DFT results

Task: estimate the r2SCAN+U result for Ag2Ni2RhO6 (space group C2/m).
Answer: average Ag Bader charge 0.64 e, average Ni Bader charge 1.43 e, average Rh Bader charge 1.60 e and average O Bader charge -0.96 e